{"formula": "ScAlN2", "sg": "C2/m, #12", "xc": "mBEEF", "volume per atom [Å3/atom]": 9.9}
{"formula": "La3Cu28TiO48", "sg": "P1, #1", "xc": "r2SCAN+U", "ΔH_f [eV/atom]": -0.94}
{"formula": "Ba2Pt4Zn5", "sg": "Fmmm, #69", "xc": "r2SCAN meta-GGA", "lightness (L*)": 79, "a* value": -1, "colour coordinate b*": 6, "chroma (C*_ab)": 6}
{"formula": "CaAl4Si2O10(OH)2", "sg": "Cc, #9", "xc": "r2SCAN meta-GGA", "⟨q_Bader⟩(Ca) [e]": 1.69, "⟨q_Bader⟩(Al) [e]": 2.58, "⟨q_Bader⟩(H) [e]": 0.59, "⟨q_Bader⟩(Si) [e]": 3.32, "⟨q_Bader⟩(O) [e]": -1.65}
{"formula": "CuC2NH2Br", "sg": "P-1, #2", "xc": "r2SCAN + SOC", "remark": "The undoped crystal's own electrons and holes change the coefficient by 10 μV/K or more up to 10¹⁹ per cm³ at 900 K, and the second set's often at heavier doping and lower temperature too. Those values hang on the gap, and on giving electrons and holes the same relaxation time. r2SCAN usually makes a gap too narrow. HSE06 gives these bands a gap of 2.04 eV", "Seebeck coefficient α (undoped, direction of maximum σ, T = 600 K) [uV/K]": -317, "Seebeck coefficient α (undoped, direction of maximum σ, T = 900 K) [uV/K]": -168, "thermoelectric power of the undoped crystal along its second-best conducting axis at 600 K [uV/K]": 36, "thermoelectric power of the undoped crystal along its second-best conducting axis at 900 K [uV/K]": -51, "undoped Seebeck coefficient along the third-best conducting direction at 600 K [uV/K]": 423, "undoped Seebeck coefficient along the third-best conducting direction at 900 K [uV/K]": 230}
{"formula": "TaI2Cl3", "sg": "P-1", "case": "I vacancy, site 2i at 0.5 0.61 0.35", "xc": "r2SCAN+rVV10 with HSE06 band edges", "remark": "further charges may be stable", "number of unpaired electrons per defect of charge +1": 0.00, "number of unpaired electrons per defect of charge 0": 1}
{"formula": "LiTaMo2O6", "sg": "R3, #146", "xc": "r2SCAN+U", "ΔH_f [eV/atom]": -2.42}
{"formula": "MnGe2", "sg": "C2/m, #12", "xc": "r2SCAN meta-GGA", "slope of ln(magnetic moment) vs. ln(volume)": 1.52, "bulk modulus [GPa]": 56.0}
{"formula": "SnSi4C5", "sg": "Imm2, #44", "xc": "r2SCAN meta-GGA", "lowest Γ-point phonon frequency excluding acoustic modes (imaginary reported as negative) [cm-1]": 157.8, "average κ_L at 300 K [W/mK]": 129.4, "direction-averaged lattice contribution to the thermal conductivity at 300 K with every element isotopically pure [W/mK]": 152.5}
{"formula": "Y5Ir2Bi", "sg": "I4/mcm", "xc": "r2SCAN meta-GGA", "remark": "metallic, and in good metals electrons carry most of the heat", "Pugh's ratio B/G": 2.88, "speed of longitudinal sound waves [km/s]": 3.28, "v_t [km/s]": 1.60, "mean sound velocity v_m [km/s]": 1.79, "Debye temperature θ_D [K]": 180, "amorphous limit of the lattice thermal conductivity [W/mK]": 0.41}
{"formula": "YAlC", "sg": "Cmcm, #63", "case": "holes", "xc": "r2SCAN + SOC", "remark": "The undoped crystal's own electrons and holes change the coefficient by 10 μV/K or more up to 10²¹ per cm³ at 300 K, up to 10²¹ at 600 K and up to 10²¹ at 900 K, and the second set's often at heavier doping and lower temperature too. Those values, of which some even have their sign reversed, hang on the overlap, and on giving electrons and holes the same relaxation time. r2SCAN can close a real gap. HSE06 gives these bands no gap", "absolute Seebeck coefficient S(T = 900 K) at doping level N = 1e+18 cm⁻³ [uV/K]": -17, "absolute Seebeck coefficient S(T = 900 K) at doping level N = 1e+19 cm⁻³ [uV/K]": -17, "absolute Seebeck coefficient S(T = 900 K) at doping level N = 1e+20 cm⁻³ [uV/K]": -17, "absolute Seebeck coefficient S(T = 900 K) at doping level N = 1e+21 cm⁻³ [uV/K]": -3}
{"formula": "Ga2AlN2P", "sg": "Imm2, #44", "xc": "r2SCAN meta-GGA", "hole effective mass m_h* harmonically averaged over directions [m_e]": 0.445}
{"formula": "Y2PtGe6", "sg": "Amm2, #38", "xc": "r2SCAN meta-GGA", "ε_1 at 633 nm": -1.0, "ε″(633 nm)": 22}
{"formula": "BaMoS4", "sg": "I41/a, #88", "case": "ε_biax = +2.4% in the (001) plane", "xc": "PET-OMat-S (machine-learned potential)", "strain energy per atom [meV atom⁻¹]": 3.898, "avg. in-plane stress (+ = tension) [GPa]": 0.864}
{"formula": "Mg6Pd5Sb", "sg": "Immm, #71", "xc": "r2SCAN meta-GGA", "mean Mg Bader volume [Å3]": 5.7, "mean Pd Bader volume [Å3]": 27.1, "mean Sb Bader volume [Å3]": 31.9}
{"formula": "Li4WO5", "sg": "P-1", "case": "W vacancy", "xc": "HSE06 hybrid DFT", "ε(2+/+) − E_v [eV]": 0.75, "E_c − ε(2+/+) [eV]": 4.31, "ε(+/0) − E_v [eV]": 1.85, "E_c − ε(+/0) [eV]": 3.21, "ε(0/-) − E_v [eV]": 2.39, "E_c − ε(0/-) [eV]": 2.67}
{"formula": "Rb2Nb2P2S11", "sg": "P21/m", "xc": "r2SCAN+rVV10", "modulus of rigidity [GPa]": 7.1, "Young's modulus E [GPa]": 18.9, "Poisson's ratio": 0.34, "D_calc [g cm⁻³]": 2.98, "bulk modulus [GPa]": 17.6, "universal anisotropy": 4.7}
{"formula": "Ni2P5O16", "sg": "P2/c, #13", "xc": "r2SCAN+U", "elastic tensor component C11 [GPa]": 95.6, "elastic tensor component C22 [GPa]": 92.9, "elastic tensor component C23 [GPa]": 40.4, "elastic tensor component C33 [GPa]": 80.5}
{"formula": "Rb3Li2ZnF9", "sg": "P-3m1, #164", "xc": "HSE06 hybrid DFT", "largest absolute integrated magnetization in any Zn atomic sphere [μB]": 0.37, "largest absolute integrated magnetization in any F atomic sphere [μB]": 0.24}
{"formula": "SrTi2O5", "sg": "Cmcm, #63", "case": "oxygen self-interstitial", "xc": "the study of a defect in HSE06 (with r2SCAN's lattice and size correction)", "acceptor transition level of the defect above the valence band maximum (HSE06) [eV]": 2.52, "deepest defect energy level above the VBM or below the CBM, whichever is closer (DFT-HSE06) [eV]": 1.44}
{"formula": "BeZnSn2As4", "sg": "I-42m", "xc": "r2SCAN meta-GGA", "As quadrupolar coupling magnitude [MHz]": 133, "highest As NQR frequency [MHz]": 69.3}
{"formula": "CuZn2AlSe4", "sg": "I-42m", "case": "Al vacancy, in the growth that favours it most", "xc": "r2SCAN with HSE06 band edges", "remark": "further charges may be stable", "defect formation energy ΔH_D,q (q = +3, E_F = E_V) [eV]": 2.30, "defect formation energy ΔH_D,q (q = +2, E_F = E_V) [eV]": 2.12, "defect formation energy ΔH_D,q (q = +1, E_F = E_V) [eV]": 2.47, "defect formation energy ΔH_D,q (q = 0, E_F = E_V) [eV]": 2.10, "defect formation energy ΔH_D,q (q = -2, E_F = E_V) [eV]": 3.71, "defect formation energy ΔH_D,q (q = -3, E_F = E_V) [eV]": 5.41}
{"formula": "Rh3InAl2", "sg": "P4/mmm, #123", "xc": "r2SCAN meta-GGA", "modulus of rigidity [GPa]": 94.6, "Young's modulus E [GPa]": 244, "Poisson's ratio": 0.29, "D_calc [g cm⁻³]": 9.23, "bulk modulus [GPa]": 195, "universal anisotropy": 0.20}
{"formula": "CsKTeF6", "sg": "P3, #143", "xc": "r2SCAN meta-GGA", "calculated bandgap energy [eV]": 5.28}